Calculated properties

InBiY2O7 (C222_1, no. 20) was studied in r²SCAN, where its net moment equals 0.00 μB/formula unit.
Mn11As2O16 (C2/m, no. 12) was studied in r2SCAN+U, where its net moment equals 5.00 μB/formula unit.
Rb2TlNpSe4 (P2/m) was studied in r2SCAN+rVV10, where its net moment equals 0.00 μB/formula unit.
FeCl4 (Cmmm) was studied in r2SCANh, where its net moment equals 0.00 μB/formula unit.
Within r²SCAN, CoSc2Ge2 (P4/mbm, no. 127) is found to have a net moment of 1.0 μB/formula unit.
Mg2PtGe2 (C2/m) was studied in r²SCAN, where its net moment equals 0.00 μB/formula unit.
Within TM, Pb2RuTaO6 (P4/mmm) (remark: another spin order may be lower) is found to have a net moment of 1.02 μB/formula unit.
Within r²SCAN, HgCuSe2 (P-4m2, no. 115) is found to have a net moment of 0.00 μB/formula unit.
NiNdSb2 (P4/nmm, no. 129) was studied in r²SCAN (remark: other calculations of this phase find no net moment), where its net moment equals 3.55 μB/formula unit.
Within r²SCAN, MoTi5N6 (P-62m, no. 189) (remark: another spin order may be lower) is found to have a net moment of 3.38 μB/formula unit.
Cu7Bi8AgO8S8 (P-4m2, no. 115) was studied in r2SCAN+rVV10, where its net moment equals 0.00 μB/formula unit.
Within r²SCAN, BiGa8Pd16Zr7 (Fm-3m, no. 225) is found to have a net moment of 0.00 μB/formula unit.
La5RhTe4 (R-3m) was studied in r²SCAN, where its net moment equals 0.00 μB/formula unit.
Within r²SCAN, GdHTe (P-6m2) is found to have a net moment of 0.00 μB/formula unit.
Within r²SCAN, Fe3MnBAs2 (P4_2/m, no. 84) is found to have a net moment of 10.04 μB/formula unit.
Within PBE, AuNiGd2 (Fm-3m, no. 225) is found to have a net moment of 0.00 μB/formula unit.
Within HSE06, AgVF6 (C2/m) is found to have a net moment of 0.00 μB/formula unit.
Within r²SCAN, Be4Cu3Pt (Im-3m, no. 229) is found to have a net moment of 0.00 μB/formula unit.
Within r2SCAN+U, CoBr2 (Pnnm, no. 58) is found to have a net moment of 0.00 μB/formula unit.
Within r²SCAN, MnCu3Se2S2 (Cmm2, no. 35) is found to have a net moment of 0.00 μB/formula unit.
Within RPBE, SnFeRh2 (I4/mmm, no. 139) is found to have a net moment of 3.99 μB/formula unit.
Within PBE, Na2CoSiO4 (C2/m) (remark: another spin order may be lower) is found to have a net moment of 3.00 μB/formula unit.
PaTl3S4 (I-43m, no. 217) was studied in r2SCAN+rVV10, where its net moment equals 0.00 μB/formula unit.
Within r2SCAN+rVV10, Cd3LaTlSe5 (P3m1, no. 156) is found to have a net moment of 0.00 μB/formula unit.